| Formula | Space group | Functional | Result |
|---|---|---|---|
| Y₇O₇Te₂Cl₂F | R3m, No. 160 | r²SCAN+rVV10 | volume of the unit cell (hexagonal axes, Z = 3) 1026 Å³; volume per atom 18.00 Å³ |
| MnFe₂Co₃ | P4/mmm, No. 123 | PBEsol | unit cell volume 66.76 Å³; number of formula units Z 1 |
| Sr2Ca6IrPt | Fm-3m | r²SCAN | volume of the conventional unit cell (Z = 4) 1468 Å³ |
| ordered TiSi₀.₅Ge₁.₅ | Pm, No. 6 | r²SCAN | cell volume V 93.61 Å³; number of atoms in the cell 6; volume per atom 15.60 Å³ |
| LaMgTiN3 | Pna21 | r²SCAN | unit-cell volume 358.8 Å³; number of atoms in the cell 24 |
| MoP₂ | Pnma, No. 62 | r²SCAN | cell volume (Z = 8) 405.1 Å³ |
| Ru3Cu2NiAl6 | Cmmm | PBEsol | unit cell volume 309.3 Å³; number of atoms in the cell 24 |
| BNbO₄ | I4₁/amd, No. 141 | MACE-MPA-0 (machine-learned potential) | volume of the conventional unit cell (24 atoms) 220.6 Å³ |
| ReO3-type CaZrF₆ | - | PET-MAD-S 1.6 (machine-learned potential) | unit cell volume (32 atoms) 621.7 Å³; volume per atom 19.43 Å³ |
| CsCl-type RuSi | Pm3̄m, No. 221 | PW91 | conventional cell volume (Z = 1) 25.52 Å³ |
| Mn2MoSe4 | P1 | r²SCAN | volume of the unit cell 309.8 Å³; number of atoms in the cell 14 |
| Sc₃P₂S | Immm, No. 71 | r²SCAN | volume of the conventional unit cell 221.2 Å³; number of formula units Z 2; volume per atom 18.43 Å³ |